Calculated properties

crystal & space group & method & unit cell volume [Å³] & number of formula units Z & volume per atom [Å³] \\
\hline
Al$_{2}$BaS$_{4}$ & Cccm & DFT-r2SCAN & 720.8 & 4 & 25.74 \\